First-principles data

formula	space group	method	result
rhombohedral C3H9AlO9	R-3	r2SCAN+rVV10	nearest neighbours (H–O) 0.99 Å; nearest neighbours (H–C) 1.10 Å; nearest neighbours (C–O) 1.25 Å; nearest neighbours (Al–O) 1.88 Å
orthorhombic Ga8Pd3Y3	Immm	r²SCAN	nearest neighbours (Ga–Ga) 2.53 Å; nearest neighbours (Pd–Ga) 2.55 Å; nearest neighbours (Y–Ga) 3.07 Å; nearest neighbours (Y–Pd) 3.07 Å